crystal  space group  functional  result
rock-salt LaN  Fm-3m, #225  DFT-r2SCAN  unit cell volume (Z = 4) 149.3 Å³; volume per atom 18.66 Å³
Cd2HgSe2Te  Cm, #8  PET-OMat-S (machine-learned potential)  unit cell volume 387.0 Å³; number of formula units Z 2
β-HgS  F-43m, #216  WC  unit cell volume 200.7 Å³; number of atoms in the cell 8; volume per atom 25.08 Å³
K2CdSnI6  R3  DFT-HSE06  unit cell volume (hexagonal axes, 30 atoms) 1297 Å³; volume per atom 43.23 Å³
molybdenum tungsten carbide MoW2C3  R32, #155  optB86b-vdW  unit cell volume (hexagonal axes) 187.8 Å³; number of atoms in the cell 18
Ti-Ru-Al compound TiRu2Al  P4/mmm, #123  PET-OMat-S (machine-learned potential)  unit cell volume 56.45 Å³; number of formula units Z 1
Tl2AgScF6  P-4m2  DFT-r2SCAN  unit cell volume 180.8 Å³; number of atoms in the cell 10
Sr2Zn3Ga4Si  P-4m2  DFT-r2SCAN  unit cell volume 200.7 Å³; number of atoms in the cell 10